{"formula": "KCrSnSe4", "sg": "Pm", "xc": "r2SCAN+rVV10", "Neel temperature [K]": 79, "mean field temperature [K]": 190, "Curie Weiss temperature [K]": 19, "magnon bandwidth [meV]": 54, "fastest magnon speed [km/s]": 14}
{"formula": "Zr3Co2PtAl3", "sg": "P-62m", "xc": "DFT-r2SCAN", "Neel temperature [K]": 329, "mean field temperature [K]": 465}
{"formula": "Mg2MnWO6", "sg": "R3", "xc": "r2SCAN+U", "Neel temperature [K]": 4.8, "mean field temperature [K]": 6.8, "Curie Weiss temperature [K]": -13, "magnon bandwidth [meV]": 1.0, "fastest magnon speed [km/s]": 0.74, "slowest magnon speed [km/s]": 0.25}
{"formula": "Li2Ag(CO3)2", "sg": "P-1", "xc": "DFT-r2SCAN", "Neel temperature [K]": 3.8, "mean field temperature [K]": 11, "Curie Weiss temperature [K]": 8.0, "magnon bandwidth [meV]": 11, "fastest magnon speed [km/s]": 1.4, "slowest magnon speed [km/s]": 0.08}
{"formula": "Hf3FeC", "sg": "Cmcm", "xc": "DFT-r2SCAN", "Neel temperature [K]": 504, "mean field temperature [K]": 607, "Curie Weiss temperature [K]": -71, "magnon bandwidth [meV]": 215, "fastest magnon speed [km/s]": 68, "slowest magnon speed [km/s]": 52}
{"formula": "CuMg2IrO6", "sg": "P2_1/c", "xc": "DFT-r2SCAN", "Neel temperature [K]": 211, "mean field temperature [K]": 304, "Curie Weiss temperature [K]": -132, "magnon bandwidth [meV]": 274, "fastest magnon speed [km/s]": 25, "slowest magnon speed [km/s]": 16}
{"formula": "ZnCoF5", "sg": "P-1", "xc": "r2SCAN+U", "Neel temperature [K]": 23, "mean field temperature [K]": 65, "Curie Weiss temperature [K]": -85, "magnon bandwidth [meV]": 9.9, "fastest magnon speed [km/s]": 4.7, "slowest magnon speed [km/s]": 0.59}
{"formula": "Co2IrO6", "sg": "P4_2/mnm", "xc": "DFT-r2SCAN", "Neel temperature [K]": 53, "mean field temperature [K]": 78, "Curie Weiss temperature [K]": -27, "magnon bandwidth [meV]": 205, "fastest magnon speed [km/s]": 26}